DFT results

Q: What does HSE06 hybrid DFT give for Al on Zn's site in Bi2ZnZrO6 (R3)?
A: The ε(+/-) − E<sub>v</sub> is 3.40 eV and the E<sub>c</sub> − ε(+/-) is 0.86 eV.

Q: What does HSE06 hybrid DFT give for a pair made of a Mg-on-Hf substitution and a W-on-Hf substitution in monoclinic HfO<sub>2</sub> (remark: the host may rearrange around Mg_Hf–W_Hf(+2))?
A: The ε(2+/0) − E<sub>v</sub> is 0.88 eV and the E<sub>c</sub> − ε(2+/0) is 4.81 eV.

Q: What does r²SCAN with HSE06 band edges give for an As-on-Se substitution in silver gold selenide (Ag<sub>3</sub>AuSe<sub>2</sub>) (No. 214)?
A: The ε(0/-) − E<sub>v</sub> is 0.16 eV and the E<sub>c</sub> − ε(0/-) is 0.73 eV.

Task: estimate the HSE06 hybrid DFT result for F on O's site in Li4UO5 (I4/m) (site 8h at 0.09 0.71 0).
Answer: ε(+/0) − E<sub>v</sub> 2.42 eV and E<sub>c</sub> − ε(+/0) 1.62 eV

Q: What does HSE06 hybrid DFT give for a Ni-on-Au substitution in Au<sub>2</sub>O(SeO<sub>3</sub>)<sub>2</sub> (No. 32)?
A: The ε(+/0) − E<sub>v</sub> is 0.36 eV, the E<sub>c</sub> − ε(+/0) is 2.63 eV, the ε(0/-) − E<sub>v</sub> is 1.87 eV and the E<sub>c</sub> − ε(0/-) is 1.12 eV.

Q: What does HSE06 hybrid DFT give for N on O's site in V2Te2O9 (P21/c) (site 4e at 0.19 0.64 0.95)?
A: The ε(3+/2+) − E<sub>v</sub> is 1.09 eV and the E<sub>c</sub> − ε(3+/2+) is 2.15 eV.

Q: What does HSE06 hybrid DFT give for an O-on-P substitution in silver phosphide (AgP<sub>15</sub>) (No. 2) (Wyckoff position 2i (0.37, 0.55, 0.63))?
A: The ε(+/-) − E<sub>v</sub> is 1.29 eV and the E<sub>c</sub> − ε(+/-) is 0.36 eV.

Task: estimate the r²SCAN+rVV10 with HSE06 band edges result for a Se-on-Hg antisite defect in mercury zinc selenide (HgZn<sub>2</sub>Se<sub>3</sub>) (No. 9) (remark: further charges may be stable).
Answer: ε(2+/+) − E<sub>v</sub> 0.07 eV, E<sub>c</sub> − ε(2+/+) 1.37 eV, ε(+/0) − E<sub>v</sub> 0.40 eV, E<sub>c</sub> − ε(+/0) 1.04 eV, ε(0/2-) − E<sub>v</sub> 1.37 eV and E<sub>c</sub> − ε(0/2-) 0.07 eV

Task: estimate the r²SCAN with HSE06 band edges result for interstitial H in SrY2S4 (Pnma).
Answer: ε(+/-) − E<sub>v</sub> 1.87 eV and E<sub>c</sub> − ε(+/-) 0.89 eV

Task: estimate the r2SCAN meta-GGA result for a pair made of a S-on-N substitution and a Si-on-Al substitution in wurtzite AlN (No. 186) (remark: at or just beyond a band edge in HSE06).
Answer: ε(0/2-) − E<sub>v</sub> 5.33 eV

Q: What does HSE06 hybrid DFT give for a Mg-on-Tb substitution in terbium holmium sulfide (TbHo<sub>3</sub>S<sub>6</sub>) (No. 11) (remark: 4f levels left out)?
A: The ε(+/-) − E<sub>v</sub> is 0.46 eV and the E<sub>c</sub> − ε(+/-) is 1.44 eV.

Task: estimate the r2SCAN meta-GGA result for a pair made of a Ga-on-Ge substitution and a N-on-O substitution in tetragonal GeO<sub>2</sub>.
Answer: ε(-/2-) − E<sub>v</sub> 2.06 eV